With DFT-r2SCAN, we obtain for tetragonal triiron boride (space group I-4, no. 82) an a-axis thermal pressure coefficient at 300 K of 5.7 MPa/K, a compressive thermal stress along b per unit temperature rise in a fixed cell at 300 K of 5.7 MPa/K and a thermal pressure coefficient along the c axis at 300 K of 5.8 MPa/K.